[HSE06 + SOC] MgAs₂ in I4₁22, p-type carriers: Seebeck coefficient at 600 K (doping 1e+18 per cm³) = 487 μV/K, Seebeck coefficient at 600 K (doping 1e+19 per cm³) = 294 μV/K, Seebeck coefficient at 600 K (doping 1e+20 per cm³) = 137 μV/K, Seebeck coefficient at 600 K (doping 1e+21 per cm³) = 104 μV/K